{"compound": "Au1 V2", "space_group": "C2/m, no. 12", "system": "-0.8% uniaxial strain along [001]", "method": "r²SCAN", "d_max from Au to its first coordination shell [Å]": 3.286, "mean transverse strain ε_trans [%]": 0.319}